Simulation summary

When Sr2Ni2ZrS5 in C2/m is calculated with r2SCAN, the largest sphere-integrated spin magnetic moment is 0.73 μ_B.
When Ti2Pt9Ga in P4/mmm is calculated with r2SCAN (remark: metallic, and in good metals electrons carry most of the heat), the bulk modulus divided by modulus of rigidity is 2.51, the longitudinal sound velocity is 4.65 km s⁻¹, the transverse sound velocity is 2.37 km s⁻¹, the mean sound speed is 2.66 km s⁻¹, the characteristic Debye temperature Θ is 321 K and the minimum phonon thermal conductivity is 0.86 W/mK.